Computed values

PbMgLaSb (space group P4/nmm) / r²SCAN / unit cell volume: 230.6 Å³ / number of atoms in the cell: 8
ScY3K4S8 (space group R-3m) / r²SCAN+rVV10 / unit cell volume (hexagonal axes): 1191 Å³ / number of atoms in the cell: 48
Co4LaB4 (space group P42/n) / r²SCAN / unit cell volume (Z = 2): 192.1 Å³
Bi2TmO4I (space group P4/mmm) / r²SCAN / unit cell volume (Z = 1): 145.7 Å³ / volume per atom: 18.21 Å³
TiPbLa2O6 (space group R-3) / PBE+U / unit cell volume (hexagonal axes, Z = 3): 463.9 Å³
PbAl2SrO6 (space group R32) / GGA-PBEsol / unit cell volume (hexagonal axes, Z = 3): 319.5 Å³
FeNb2S4 (space group Pc) / r²SCAN+rVV10 / unit cell volume (14 atoms): 239.0 Å³
ordered Sr0.5Ca0.5S0.5Te0.5 (space group R3m) / PET-OMAD-S (machine-learned potential) / unit cell volume (hexagonal axes, 12 atoms): 344.0 Å³
IrOsVMg (space group F-43m) / r²SCAN / unit cell volume (Z = 4): 222.7 Å³
MnSi3P5 (space group P1) / r²SCAN / unit cell volume: 142.6 Å³ / number of atoms in the cell: 9
V2FeO6 (space group C2/c) / r²SCAN+U / unit cell volume (Z = 4): 589.7 Å³
Hf4Zn4Cd2Ba7O21 (space group C2/m) / r²SCAN / unit cell volume (Z = 2): 1133 Å³ / volume per atom: 14.91 Å³
Cu2Pd3AgTa2 (space group I4/mmm) / r²SCAN / unit cell volume (32 atoms): 479.4 Å³
SnTiSeTe3 (space group P3m1) / r²SCAN+rVV10 / unit cell volume: 168.5 Å³ / number of formula units Z: 1
PdMnGe2 (space group P21/m) / r²SCAN / unit cell volume (Z = 12): 769.4 Å³
AlB2P2As (space group Imm2) / N12 / unit cell volume: 174.5 Å³ / number of formula units Z: 2
SrAg2SeTe (space group P3m1) / GGA-PBEsol / unit cell volume: 129.4 Å³ / number of formula units Z: 1
BiPd2Hf (space group P4/mmm) / r²SCAN / unit cell volume (Z = 1): 78.44 Å³
Pd4TiMg (space group Cmmm) / DFT-LDA / unit cell volume (12 atoms): 174.6 Å³ / volume per atom: 14.55 Å³
InAuSTe (space group R3m) / GGA-PBE / unit cell volume (hexagonal axes, 12 atoms): 354.6 Å³
half-Heusler SnPdHf / HSE / unit cell volume (12 atoms): 252.2 Å³
Mn2Mg2S3Te (space group Pm) / HSEsol / unit cell volume: 170.5 Å³ / number of formula units Z: 1
silicon carbide (space group C2/c) / GGA-PBEsol / unit cell volume (Z = 8): 163.4 Å³
V4NbSi3 (space group I4/mcm) / DFT-LDA / unit cell volume: 422.9 Å³ / number of atoms in the cell: 32